Simulation summary

Na2H2Te (space group C2/c); PET-OMat-S (machine-learned potential); volume of the unit cell (20 atoms) 411.6 Å³; volume per atom 20.58 Å³